formula, theory, result
ZnTe(100) on a LaAsTe(101) substrate, r²SCAN+rVV10 with HSE06 band edges, conduction band lineup (ZnTe measured from LaAsTe) 1.50 eV
Y2MoO6(100) on a rhombohedral LaAlO3(01-12) substrate, r²SCAN+rVV10 with HSE06 band edges, conduction band lineup (Y2MoO6 measured from LaAlO3) -1.89 eV